Calculated properties

| Compound | Space group | Theory | Unit cell volume (Z = 8) [Å³] |
|---|---|---|---|
| RbVN2 | Fd-3m | r2SCAN | 562.1 |